First-principles data

diffusion Monte Carlo on cohesion (with LDA's fixed nodes, against r2SCAN+rVV10) run on anti-Ruddlesden-Popper Ca4Sb2O in I4/mmm, No. 139 finished: ΔE_coh (DMC − DFT) = -0.40 eV atom⁻¹